Computed values

According to r2SCAN, Ca₃NdPd₄ (P4/mmm, #123) has a calculated band gap Eg of 0.00 eV.
According to r2SCAN, AgNb₃O₈ (Ibam, #72) (at 300 K) has an a-axis phonon thermal conductivity κph of 2.4 W/(m·K), a b-axis lattice thermal conductivity of 2.1 W/(m·K) and a lattice thermal conductivity along [001] of 1.9 W/(m·K).